compound & symmetry & system & method & lattice thermal conductivity within one 100 nm grain (a) [W/(m K)] & lattice thermal conductivity within one 100 nm grain (b) [W/(m K)] & lattice thermal conductivity within one 100 nm grain (c) [W/(m K)] \\
\hline
In3AsTe3 & #8 & evaluated at temperature T = 600 K & r2SCAN+rVV10 & 0.65 & 1.2 & 0.67 \\
V4SrBaN8 & #162 & evaluated at temperature T = 300 K & r2SCAN & 5.0 & 5.0 & 1.6 \\